Nb2Pd3 (space group Immm) by r2SCAN+SOC → volume of the unit cell 158.5 Å³, number of formula units Z 2, volume per atom 15.85 Å³
Pt<sub>5</sub>NiAl<sub>9</sub> (space group R3, No. 146) by EAM (force field) → unit cell volume (hexagonal axes, Z = 3) 725.6 Å³
Yb<sub>2</sub>TeO<sub>6</sub> (space group P321, No. 150) by DFT (r2SCAN) → unit cell volume 357.2 Å³, number of atoms in the cell 27
AgTaGe<sub>2</sub> (space group P4/nmm, No. 129) by hybrid DFT (HSE06) → unit-cell volume (Z = 2) 133.5 Å³